Calculated properties

With HSE06 + spin-orbit coupling, we obtain for CuGe₂P₃ (Cc) an intrinsic S(300 K) along the σ_max axis of 333 μV/K, an intrinsic S(600 K) along the σ_max axis of 119 μV/K, an intrinsic S(900 K) along the σ_max axis of 45 μV/K, an undoped Seebeck coefficient along the second-best conducting direction at 300 K of -741 μV/K, an undoped Seebeck coefficient along the second-best conducting direction at 600 K of -306 μV/K and an undoped Seebeck coefficient along the second-best conducting direction at 900 K of -160 μV/K.

Calculations on NbRhSn (F-43m) with r²SCAN + spin-orbit coupling (remark: The undoped crystal's own electrons and holes change the coefficient by 10 μV/K or more up to 10¹⁹ per cm³ at 900 K, and the second set's often at heavier doping and lower temperature too. Those values hang on the gap, and on giving electrons and holes the same relaxation time. HSE06 gives these bands a gap of 1.28 eV) yield a thermoelectric power of the undoped crystal at 600 K of -267 μV/K and a thermoelectric power of the undoped crystal at 900 K of -200 μV/K.

Calculations on BaCa₄Te₅ (C2/m) with HSE06 + spin-orbit coupling yield a thermoelectric power of the undoped crystal at 900 K of -257 μV/K.

Calculations on IrS₂ (Pnma) with HSE06 + spin-orbit coupling yield a thermoelectric power of the undoped crystal at 900 K of 101 μV/K.

With r²SCAN + spin-orbit coupling, we obtain for Sr₃BiAs (Pmmn) (remark: The undoped crystal's own electrons and holes change the coefficient by 10 μV/K or more up to 10¹⁹ per cm³ at 900 K, and the second set's often at heavier doping and lower temperature too. Those values hang on the gap, and on giving electrons and holes the same relaxation time. r2SCAN usually makes a gap too narrow. HSE06 gives these bands a gap of 0.89 eV) a thermoelectric power of the undoped crystal at 600 K of -145 μV/K and a thermoelectric power of the undoped crystal at 900 K of -159 μV/K.

With HSE06 + spin-orbit coupling, we obtain for CdGaSbSe (R3m) an undoped a-axis Seebeck coefficient at 600 K of -132 μV/K, an undoped a-axis Seebeck coefficient at 900 K of -103 μV/K, an intrinsic Seebeck coefficient along the c axis at 600 K of -690 μV/K and an intrinsic Seebeck coefficient along the c axis at 900 K of -500 μV/K.

Calculations on In₇AlSb₈ (F4̄3m) with r²SCAN + spin-orbit coupling (remark: The undoped crystal's own electrons and holes change the coefficient by 10 μV/K or more up to 10¹⁸ per cm³ at 300 K, up to 10¹⁹ at 600 K and up to 10¹⁹ at 900 K, and the second set's often at heavier doping and lower temperature too. Those values, of which some even have their sign reversed, hang on the gap, and on giving electrons and holes the same relaxation time. r2SCAN usually makes a gap too narrow. HSE06 gives these bands a gap of 0.38 eV) yield a thermoelectric power of the undoped crystal at 300 K of -174 μV/K, a thermoelectric power of the undoped crystal at 600 K of -103 μV/K and a thermoelectric power of the undoped crystal at 900 K of -92 μV/K.

With r²SCAN + spin-orbit coupling, we obtain for Sn₅SeS₄ (C2/m) (remark: The undoped crystal's own electrons and holes change the coefficient by 10 μV/K or more up to 10¹⁹ per cm³ at 300 K, up to 10²⁰ at 600 K and up to 10²⁰ at 900 K, and the second set's often at heavier doping and lower temperature too. Those values, of which some even have their sign reversed, hang on the gap, and on giving electrons and holes the same relaxation time. r2SCAN usually makes a gap too narrow. HSE06 gives these bands a gap of 0.13 eV) an intrinsic S(300 K) along the σ_max axis of -62 μV/K, an intrinsic S(600 K) along the σ_max axis of -36 μV/K, an intrinsic S(900 K) along the σ_max axis of -19 μV/K, an undoped Seebeck coefficient along the second-best conducting direction at 300 K of -54 μV/K, an undoped Seebeck coefficient along the second-best conducting direction at 600 K of -36 μV/K and an undoped Seebeck coefficient along the second-best conducting direction at 900 K of -21 μV/K.

With r²SCAN + spin-orbit coupling, we obtain for Hg₃AsS₄Cl (P6₃mc) a thermoelectric power of the undoped crystal at 900 K of -659 μV/K.

Calculations on La2Cu2O2TeSe (P4mm) with r²SCAN + spin-orbit coupling yield an undoped a-axis Seebeck coefficient at 900 K of -127 μV/K and an intrinsic Seebeck coefficient along the c axis at 900 K of -310 μV/K.

Calculations on Ge₅Te₄Se (C2/m) with HSE06 + spin-orbit coupling yield an intrinsic S(600 K) along the σ_max axis of 184 μV/K.

With HSE06 + spin-orbit coupling, we obtain for Sr₃Ga₂P₄ (Pnnm) a thermoelectric power of the undoped crystal at 600 K of -219 μV/K and a thermoelectric power of the undoped crystal at 900 K of -206 μV/K.

With r²SCAN + spin-orbit coupling, we obtain for marcasite-type FeSe2 (Pnnm) (remark: The undoped crystal's own electrons and holes change the coefficient by 10 μV/K or more up to 10¹⁸ per cm³ at 600 K and up to 10¹⁹ at 900 K, and the second set's often at heavier doping and lower temperature too. Those values hang on the gap, and on giving electrons and holes the same relaxation time. r2SCAN usually makes a gap too narrow) a thermoelectric power of the undoped crystal at 600 K of 81 μV/K and a thermoelectric power of the undoped crystal at 900 K of -63 μV/K.

With r²SCAN + spin-orbit coupling, we obtain for ScWN₃ (R3c) an undoped a-axis Seebeck coefficient at 900 K of -604 μV/K and an intrinsic Seebeck coefficient along the c axis at 900 K of -316 μV/K.

With HSE06 + spin-orbit coupling, we obtain for AlGeSe (R3̄m) an undoped a-axis Seebeck coefficient at 600 K of 335 μV/K, an undoped a-axis Seebeck coefficient at 900 K of 152 μV/K, an intrinsic Seebeck coefficient along the c axis at 600 K of -1303 μV/K and an intrinsic Seebeck coefficient along the c axis at 900 K of -944 μV/K.

Calculations on Cs₃AuGe₄ (Pmmn) with HSE06 + spin-orbit coupling yield a thermoelectric power of the undoped crystal at 900 K of 102 μV/K.

Calculations on stannite-type Cu₂HgGeS₄ with r²SCAN + spin-orbit coupling (remark: The undoped crystal's own electrons and holes change the coefficient by 10 μV/K or more up to 10¹⁹ per cm³ at 600 K and up to 10²⁰ at 900 K, and the second set's often at heavier doping and lower temperature too. Those values, of which some even have their sign reversed, hang on the gap, and on giving electrons and holes the same relaxation time. r2SCAN usually makes a gap too narrow. HSE06 gives these bands a gap of 1.09 eV) yield an undoped a-axis Seebeck coefficient at 300 K of -380 μV/K, an undoped a-axis Seebeck coefficient at 600 K of -172 μV/K, an undoped a-axis Seebeck coefficient at 900 K of -116 μV/K, an intrinsic Seebeck coefficient along the c axis at 300 K of -391 μV/K, an intrinsic Seebeck coefficient along the c axis at 600 K of -180 μV/K and an intrinsic Seebeck coefficient along the c axis at 900 K of -121 μV/K.

Calculations on BaWN₃ (C2/m) with r²SCAN + spin-orbit coupling (remark: The undoped crystal's own electrons and holes change the coefficient by 10 μV/K or more up to 10¹⁸ per cm³ at 900 K, and the second set's often at heavier doping and lower temperature too. Those values hang on the gap, and on giving electrons and holes the same relaxation time. r2SCAN usually makes a gap too narrow. HSE06 gives these bands a gap of 2.02 eV) yield an intrinsic S(900 K) along the σ_max axis of -416 μV/K, an undoped Seebeck coefficient along the second-best conducting direction at 900 K of 680 μV/K and an intrinsic thermopower along the third most conductive direction at 900 K of 556 μV/K.

Calculations on BeSnAsP (I2₁2₁2₁) with r²SCAN + spin-orbit coupling (remark: The undoped crystal's own electrons and holes change the coefficient by 10 μV/K or more up to 10¹⁸ per cm³ at 900 K, and the second set's often at heavier doping and lower temperature too. Those values hang on the gap, and on giving electrons and holes the same relaxation time. r2SCAN usually makes a gap too narrow. HSE06 gives these bands a gap of 1.33 eV) yield a thermoelectric power of the undoped crystal at 600 K of -14 μV/K and a thermoelectric power of the undoped crystal at 900 K of 3 μV/K.

Calculations on La₂SnS₅ (Pbam) with HSE06 + spin-orbit coupling yield a thermoelectric power of the undoped crystal at 300 K of -461 μV/K, a thermoelectric power of the undoped crystal at 600 K of -232 μV/K and a thermoelectric power of the undoped crystal at 900 K of -174 μV/K.

Calculations on CuPSe₄ (C2/c) with r²SCAN + spin-orbit coupling (remark: The undoped crystal's own electrons and holes change the coefficient by 10 μV/K or more up to 10¹⁸ per cm³ at 600 K and up to 10²⁰ at 900 K, and the second set's often at heavier doping and lower temperature too. Those values, of which some even have their sign reversed, hang on the gap, and on giving electrons and holes the same relaxation time. r2SCAN usually makes a gap too narrow. HSE06 gives these bands a gap of 1.24 eV) yield a thermoelectric power of the undoped crystal at 600 K of -337 μV/K and a thermoelectric power of the undoped crystal at 900 K of -254 μV/K.

With r²SCAN + spin-orbit coupling, we obtain for Hg₃Te₂S (Cmc2₁) (remark: The undoped crystal's own electrons and holes change the coefficient by 10 μV/K or more up to 10¹⁹ per cm³ at 300 K, up to 10²⁰ at 600 K and up to 10²⁰ at 900 K, and the second set's often at heavier doping and lower temperature too. Those values, of which some even have their sign reversed, hang on the gap, and on giving electrons and holes the same relaxation time. r2SCAN usually makes a gap too narrow) an intrinsic Seebeck coefficient along the c axis at 300 K of -92 μV/K, an intrinsic Seebeck coefficient along the c axis at 600 K of -82 μV/K and an intrinsic Seebeck coefficient along the c axis at 900 K of -76 μV/K.

Calculations on cinnabar (HgS) (P3221) with r²SCAN + spin-orbit coupling yield a thermoelectric power of the undoped crystal at 900 K of -564 μV/K.

With r²SCAN + spin-orbit coupling, we obtain for BaMoON₂ (C222₁) (remark: The undoped crystal's own electrons and holes change the coefficient by 10 μV/K or more up to 10¹⁸ per cm³ at 900 K, and the second set's often at heavier doping and lower temperature too. Those values hang on the gap, and on giving electrons and holes the same relaxation time. r2SCAN usually makes a gap too narrow. HSE06 gives these bands a gap of 1.85 eV) an undoped a-axis Seebeck coefficient at 600 K of -505 μV/K, an undoped a-axis Seebeck coefficient at 900 K of -409 μV/K, a Seebeck coefficient along b at zero doping and T = 600 K of -668 μV/K, a Seebeck coefficient along b at zero doping and T = 900 K of -469 μV/K, an intrinsic Seebeck coefficient along the c axis at 600 K of -504 μV/K and an intrinsic Seebeck coefficient along the c axis at 900 K of -459 μV/K.

With r²SCAN + spin-orbit coupling, we obtain for Tl₂PbZrS₄ (C2/c) (remark: The undoped crystal's own electrons and holes change the coefficient by 10 μV/K or more up to 10¹⁸ per cm³ at 900 K, and the second set's often at heavier doping and lower temperature too. Those values hang on the gap, and on giving electrons and holes the same relaxation time. r2SCAN usually makes a gap too narrow. HSE06 gives these bands a gap of 1.19 eV) a thermoelectric power of the undoped crystal at 600 K of -20 μV/K and a thermoelectric power of the undoped crystal at 900 K of -7 μV/K.

Calculations on BaHfOS₂ (P4/mmm) with r²SCAN + spin-orbit coupling yield a thermoelectric power of the undoped crystal at 900 K of -506 μV/K.

Calculations on GeRuS (Pmn21) with r²SCAN + spin-orbit coupling (remark: The undoped crystal's own electrons and holes change the coefficient by 10 μV/K or more up to 10¹⁸ per cm³ at 600 K and up to 10¹⁹ at 900 K, and the second set's often at heavier doping and lower temperature too. Those values, of which some even have their sign reversed, hang on the gap, and on giving electrons and holes the same relaxation time. r2SCAN usually makes a gap too narrow. HSE06 gives these bands a gap of 1.34 eV) yield an undoped a-axis Seebeck coefficient at 600 K of -434 μV/K, an undoped a-axis Seebeck coefficient at 900 K of -386 μV/K, a Seebeck coefficient along b at zero doping and T = 600 K of 142 μV/K, a Seebeck coefficient along b at zero doping and T = 900 K of 53 μV/K, an intrinsic Seebeck coefficient along the c axis at 600 K of 115 μV/K and an intrinsic Seebeck coefficient along the c axis at 900 K of -5 μV/K.

Calculations on Li₅Pt₂H₉ (I4/mcm) with HSE06 + spin-orbit coupling yield a thermoelectric power of the undoped crystal at 600 K of -364 μV/K and a thermoelectric power of the undoped crystal at 900 K of -268 μV/K.

With r²SCAN + spin-orbit coupling, we obtain for Zr₂RuPtSb₂ (I4̄2d) (remark: The undoped crystal's own electrons and holes change the coefficient by 10 μV/K or more up to 10¹⁸ per cm³ at 900 K, and the second set's often at heavier doping and lower temperature too. Those values hang on the gap, and on giving electrons and holes the same relaxation time. HSE06 gives these bands a gap of 1.59 eV) an undoped a-axis Seebeck coefficient at 900 K of 67 μV/K, an intrinsic Seebeck coefficient along the c axis at 600 K of 388 μV/K and an intrinsic Seebeck coefficient along the c axis at 900 K of 231 μV/K.

Calculations on Ba₂SrCaTe₄ (P2/m) with r²SCAN + spin-orbit coupling yield an intrinsic S(900 K) along the σ_max axis of -291 μV/K, an undoped Seebeck coefficient along the second-best conducting direction at 900 K of -262 μV/K and an intrinsic thermopower along the third most conductive direction at 900 K of -263 μV/K.

Calculations on YMgIn (P-62m) with r²SCAN + spin-orbit coupling (remark: The undoped crystal's own electrons and holes change the coefficient by 10 μV/K or more up to 10²⁰ per cm³ at 300 K, up to 10²¹ at 600 K and up to 10²¹ at 900 K, and the second set's often at heavier doping and lower temperature too. Those values, of which some even have their sign reversed, hang on the overlap, and on giving electrons and holes the same relaxation time. r2SCAN can close a real gap. HSE06 gives these bands no gap) yield a thermoelectric power of the undoped crystal at 300 K of -14 μV/K, a thermoelectric power of the undoped crystal at 600 K of -24 μV/K and a thermoelectric power of the undoped crystal at 900 K of -24 μV/K.

Calculations on BaCaZnP₂ (Cmc2₁) with r²SCAN + spin-orbit coupling (remark: The undoped crystal's own electrons and holes change the coefficient by 10 μV/K or more up to 10¹⁸ per cm³ at 900 K, and the second set's often at heavier doping and lower temperature too. Those values hang on the gap, and on giving electrons and holes the same relaxation time. r2SCAN usually makes a gap too narrow. HSE06 gives these bands a gap of 1.18 eV) yield a thermoelectric power of the undoped crystal at 600 K of -202 μV/K and a thermoelectric power of the undoped crystal at 900 K of -142 μV/K.